Simulation summary

According to GGA-PBEsol, Cs3WO8 (space group I-42m, #121) has a mean atomic volume of 18.6 Å^3/atom.

At the r2SCAN meta-GGA level, ordered Li2Sr0.5Ca0.5SiO4 (space group Pbcm, #57) shows an electron density-of-states effective mass of 0.61 m₀, a 300 K effective density of conduction-band states NC of 1.2e+19 per cm³, an energy separation to the next conduction band of 0.42 eV, an effective mass (holes) of 3.8 m₀, a density of states effective mass of holes of 3.3 m₀ and an effective density of states for holes at T = 300 K of 1.5e+20 per cm³.